DFT results

At the r2SCAN meta-GGA level, TiW5Cu2 [P-4m2] shows a calculated energy band gap of 0.00 eV. At the r2SCAN+rVV10 level, Bi2Te2Cl [C2/m] shows a calculated energy band gap of 0.00 eV. At the HSE06 hybrid DFT level, K₂BaMo₂O₈ [R3̄m, No. 166] shows a calculated energy band gap of 5.98 eV. At the HSE06 hybrid DFT level, Cs₃UBr₂Cl₆ [C2/m, No. 12] shows a calculated energy band gap of 2.02 eV. According to DFT (PBEsol), Zr₂RhNi₆ [C2/m, No. 12] has a calculated energy band gap of 0.00 eV. At the r2SCAN meta-GGA level, YRhF₆ [R3̄, No. 148] shows a calculated energy band gap of 2.58 eV. According to r2SCAN meta-GGA, Ag₄ZnCdO₈ [F4̄3m, No. 216] (using the Cu₄ZnCdO₈ cell parameters) (remark: doubtful: the cells may be in different spin or electronic states, so their differences needn't come from the stated change) has a calculated energy band gap of 0.00 eV. According to HSE06 hybrid DFT, NaSr₂Zr₂TaN₆ [C2/m, No. 12] has a calculated energy band gap of 1.55 eV. According to HSE06 hybrid DFT, Cs6MgBr8 [Fm-3m] has a calculated energy band gap of 4.88 eV. At the PBE0 level, Ag2ScGaSSe3 [P1] shows a calculated energy band gap of 3.17 eV. At the DD-r2SCANH level, YAgSSe [P2₁, No. 4] shows a calculated energy band gap of 2.20 eV. At the r2SCAN meta-GGA level, Rb5SbO5 [C2/c] shows a calculated energy band gap of 2.49 eV. According to HSE06 hybrid DFT, RbCrP₂Se₄S₃ [C2, No. 5] has a calculated energy band gap of 2.60 eV. According to OFR2, TaIr₂ [P1̄, No. 2] has a calculated energy band gap of 0.00 eV. At the r2SCAN+D3 level, zinc indium telluride [I4̄, No. 82] shows a calculated energy band gap of 1.40 eV. Measurements on it find a band gap of 1.4 eV (indirect, photoconductivity). According to HSE06 hybrid DFT, neodymium oxyfluoride [Pnma, No. 62] (remark: 4f levels left out) has a calculated energy band gap of 6.53 eV. At the HSE06 hybrid DFT level, RbNa₂NbO₄ [I4̄2m, No. 121] shows a calculated energy band gap of 5.74 eV. At the HSE06 hybrid DFT level, KMnMoO₄F [Pna2₁, No. 33] shows a calculated energy band gap of 3.41 eV. According to PBEsol+DMFT, Pd₆AgGa₂ [Fmmm, No. 69] has a calculated energy band gap of 0.00 eV. At the HSE06 hybrid DFT level, Sn3NO4F3 [R3] shows a calculated energy band gap of 2.89 eV. At the DFT-LDA level, Na2Pd3B [P6/mmm] shows a calculated energy band gap of 0.00 eV. According to r2SCAN meta-GGA, ScPt₂Ge [P6₃/mmc, No. 194] has a calculated energy band gap of 0.00 eV. At the r2SCAN+rVV10 level, CoBi₂ [C2/m, No. 12] shows a calculated energy band gap of 0.00 eV. According to r2SCAN meta-GGA, ordered Hf₀.₅Zr₀.₅Pd₃ [P6₃/mmc, No. 194] has a calculated energy band gap of 0.00 eV.